Tl2CaOsO6 (C2/m) by DFT-r2SCAN => ΔH_f -1.50 eV per atom
Mo7Se20 (P3, trigonal) by r²SCAN+rVV10 => ΔH_f -0.54 eV per atom
ZnAlV6 (Pm-3, cubic) by DFT-HSE06 (remark: doubtful: it includes the strain energy of another functional's geometry) => ΔH_f -0.04 eV per atom
CrNb2Se4 (P-3m1) by r²SCAN+rVV10 => ΔH_f -0.89 eV per atom